{"formula": "Ag₂CdSiTe₄", "sg": "I-42m, #121", "xc": "HSE06 hybrid DFT", "cell volume [Å³]": 507.0, "number of atoms in the cell": 16, "volume per atom [Å³]": 31.69}
{"formula": "MgZnSi₂O₆", "sg": "R3, #146", "xc": "GGA-PBE", "cell volume V (hexagonal axes) [Å³]": 272.0, "number of formula units Z": 3}
{"formula": "NiCd₄", "sg": "Im-3m, #229", "xc": "r2SCAN meta-GGA", "unit-cell volume [Å³]": 218.4, "number of atoms in the cell": 10}
{"formula": "Si2GeSn", "sg": "Fmm2", "xc": "DFT-LDA", "conventional cell volume [Å³]": 390.1, "number of formula units Z": 4}
{"formula": "cubic ReO₃", "sg": "Pm-3m, #221", "xc": "r2SCAN meta-GGA", "cell volume V (Z = 1) [Å³]": 52.56}
{"formula": "K₃TlNbO₃F₃", "sg": "P4mm, #99", "xc": "r2SCAN+rVV10", "volume of the conventional unit cell [Å³]": 373.1, "number of atoms in the cell": 22}
{"formula": "Si₂Sb₂Te₅Se", "sg": "P1, #1", "xc": "MACE-MPA-0+D3(BJ) (machine-learned potential)", "volume of the conventional unit cell [Å³]": 302.0, "number of formula units Z": 1, "volume per atom [Å³]": 30.20}
{"formula": "Fe₂CrCSn", "sg": "P4/mmm, #123", "xc": "GGA-PBEsol", "conventional cell volume [Å³]": 56.93, "number of formula units Z": 1}
{"formula": "TaMo₅N₆", "sg": "Cm, #8", "xc": "GGA-PBE", "volume of the conventional unit cell [Å³]": 247.5, "number of atoms in the cell": 24}
{"formula": "ScZrCuZn", "sg": "P4mm", "xc": "r2SCAN+D3(BJ)", "volume of the conventional unit cell [Å³]": 69.75, "number of atoms in the cell": 4}
{"formula": "W2Si3Ge", "sg": "Amm2", "xc": "GGA-PBEsol", "unit cell volume [Å³]": 165.5, "number of formula units Z": 2, "volume per atom [Å³]": 13.79}
{"formula": "CdHg₃S₂Te₂", "sg": "R3m, #160", "xc": "PET-MAD-S 1.6 (machine-learned potential)", "volume of the unit cell (hexagonal axes, 24 atoms) [Å³]": 733.8}
{"formula": "perovskite KCuF₃", "sg": "I4/mcm, #140", "xc": "r2SCAN+rVV10", "conventional cell volume (Z = 4) [Å³]": 260.2}
{"formula": "MnPd2Pb", "sg": "Fm-3m", "xc": "PET-OMat-S (machine-learned potential)", "volume of the conventional unit cell [Å³]": 282.0, "number of formula units Z": 4, "volume per atom [Å³]": 17.62}
{"formula": "cubic perovskite CsCdF₃", "xc": "GGA-PBE", "unit cell volume [Å³]": 94.04, "number of atoms in the cell": 5}
{"formula": "Y2Fe17C3", "sg": "R-3m", "xc": "GGA-PBE", "cell volume V (hexagonal axes, 66 atoms) [Å³]": 801.9}
{"formula": "KBa₄B₃N₆", "sg": "Im-3m, #229", "xc": "r2SCAN meta-GGA", "volume of the conventional unit cell [Å³]": 521.6, "number of atoms in the cell": 28}
{"formula": "Mg₂ScBiO₆", "sg": "R3, #146", "xc": "MS0", "conventional cell volume (hexagonal axes, Z = 3) [Å³]": 348.7, "volume per atom [Å³]": 11.62}
{"formula": "Ca₄Al₆O₁₃", "sg": "I-43m, #217", "xc": "HSE06 hybrid DFT", "unit cell volume (46 atoms) [Å³]": 680.3}
{"formula": "Te2O2SeS", "sg": "Pm", "xc": "rVV10", "unit cell volume (Z = 1) [Å³]": 121.4}
{"formula": "CaTi₄Ir₅", "sg": "P4/mmm, #123", "xc": "r2SCAN meta-GGA", "unit cell volume (Z = 1) [Å³]": 157.9}
{"formula": "KZn₄As₃", "sg": "P4/mmm, #123", "xc": "r2SCAN meta-GGA", "unit cell volume [Å³]": 174.1, "number of atoms in the cell": 8}
{"formula": "Sc₃Pd", "sg": "Pnma, #62", "xc": "r2SCAN meta-GGA", "volume of the unit cell [Å³]": 348.3, "number of formula units Z": 4}
{"formula": "AuBi₂I", "sg": "P6₃/mmc, #194", "xc": "r2SCAN meta-GGA", "cell volume [Å³]": 269.9, "number of atoms in the cell": 8, "volume per atom [Å³]": 33.74}